DFT results

Within HSE06, CoTi2O5 (space group Cmcm) is found to have a calculated band-gap energy of 3.18 eV.
NaAlNH (space group P63mc) was studied in CAM-B3LYP, where its calculated band-gap energy equals 7.78 eV.
LaN2Y (space group P4/mmm) (superlattice with 3/3 periodicity) was studied in r2SCAN (remark: doubtful: the gap is so narrow that the bands may be crossed or inverted), where its calculated band-gap energy equals 0.04 eV.
Within r2SCAN, BaO4Pd3 (space group Pm-3n) is found to have a calculated band-gap energy of 0.00 eV.